DFT results

hexagonal BaRh3Al2 (#191), on the lattice of BaRh3Sn2; PBEsol+DMFT; largest lasting moment of a d shell in the paramagnet: 0.066 μB; largest instantaneous moment of a d shell: 1.124 μB; mass enhancement of the quasiparticles: 1.141
orthorhombic Mo2RuCo5 (#38); revTPSS; calculated band gap: 0.00 eV
(01-12)-oriented rhombohedral GdLuO3 surface (#161); r²SCAN; surface energy: 1.22 J/m²
Te-In glass (19 at.% In, balance Te); r2SCAN+rVV10 (remark: a learned potential made the glass); density: 5.745 g/cm³; mean coordination: 2.82; mean bond length: 2.870 Å; formation energy: -0.0845 eV/atom
orthorhombic Bi3GeS6 (#36); r2SCAN+rVV10; elastic constant (C44): 10.9 GPa; elastic constant (C55): 15.0 GPa; elastic constant (C66): 16.0 GPa
monoclinic Na2BeSiO4 (#14), Na vacancy, site 4e at 0.26 0.68 0.14; r2SCAN with HSE06 band edges (remark: further charges may be stable); emission width at 300 K (electron capture at charge 0): 0.84 eV
tetragonal Ca2ZnGa (#123); r²SCAN; interband ε2 (3 eV): 6.0; interband ε2 (5 eV): 4.7
VFe4Co (P4/mmm); r2SCAN+SOC; orbital moments (spins along c, V): -0.023 μB; orbital moments (spins along c, Co): 0.061 μB; orbital moments (spins along a, V): -0.026 μB; orbital moments (spins along a, Co): 0.063 μB